Calculated properties

Rh2Cu (P-3m1) by r²SCAN => net magnetic moment 0.00 μB per atom
ZnTe0.622S0.378 (F-43m), random alloy by HSE06 => calculated band gap 2.16 eV
Sc5Mn4Cu (P4/mmm) by SevenNet-0 (machine-learned potential) => lowest optical phonon at the zone centre (negative if imaginary) 43.05 cm⁻¹
Ge3C (R-3m), +1.6% biaxial strain in the (0001) plane by r²SCAN => lowest optical phonon at the zone centre (negative if imaginary) 57.31 cm⁻¹
ThFe2AlC (Cmcm), double counting: fixed, bands: pbesol, kelvin: 600 by PBEsol+DMFT at 600 K with a fixed double counting => magnetic ions' share of the states at the poorer edge of the gap by DMFT, taken as 0 if there is no gap or a wide band sets it 0.00 %
LiMnBO3 (P-6) by r2SCAN+U and HSE06 => largest shear thickness coupling k2 4.3 %, largest clamped film e31f 0.60 C/m², largest harvesting figure 5.5 GPa
Hf3RuPd2 (P4/mmm) by r²SCAN => plasma frequency 4.27 eV, rms Fermi velocity 4.60 ×10⁵ m/s, resistivity times mean free path 13.7 ×10⁻¹⁶ Ω m², lowest plasma frequency 2.29 eV, highest plasma frequency 4.98 eV, resistivity times mean free path along best axis 10.3 ×10⁻¹⁶ Ω m²
KHg2O2I (P6_222) by r2SCAN+rVV10 => field gradient Vzz (K) 2.52 ×10²¹ V/m², field gradient's asymmetry (K) 0.15, quadrupole coupling size (K) 3.67 MHz, highest NQR line (K) 1.84 MHz, field gradient Vzz (O) -13.0 ×10²¹ V/m², field gradient's asymmetry (O) 0.92
AcCmN2 (R-3m) by r²SCAN => sizes of spin moments (with spin-orbit coupling, Cm) 6.37 μB, net spin moment (with spin-orbit coupling) 6.83 μB per formula unit
Sr2Pd2GaAl (Ibam) by r²SCAN => field gradient Vzz (Sr) 1.84 ×10²¹ V/m², field gradient's asymmetry (Sr) 0.05, quadrupole coupling size (Sr) 13.5 MHz, highest NQR line (Sr) 2.26 MHz, field gradient Vzz (Pd) 1.08 ×10²¹ V/m², field gradient's asymmetry (Pd) 0.20
TiTaCo (Fmmm) by PBEsol+DMFT => largest lasting moment of a d shell in the paramagnet 0.167 μB, largest instantaneous moment of a d shell 1.621 μB, mass enhancement of the quasiparticles 1.182
a-Sc2O3/InAs interface by dielectric-dependent PBE0 (remark: a learned potential made the glass; this method failed its lab check) => calculated insulator gap 5.777 eV
Ba4TiSn3Si12O36 (P312) by r²SCAN => electron density of states mass 19 m_e, effective density of conduction states at 300 K 2.1e+21 per cm³, distance to the next conduction band 0.00 eV, hole mass 7.1 m_e, hole density of states mass 8.6 m_e, effective density of valence states at 300 K 6.3e+20 per cm³
Ta2C (I4/mcm), on the lattice of Mn2C by r²SCAN => density of states within about 0.2 eV of the Fermi level 0.293 states/eV per atom
fergusonite LuNbO4 (C2/c), Zr on Lu's site, in the growth that favours it most by r2SCAN with HSE06 band edges (remark: further charges may be stable) => formation energy with Fermi level in mid gap -1.21 eV
HfGeVO6 (P42nm) by HSE06 => sizes of the largest moments within atomic spheres (V) 0.81 μB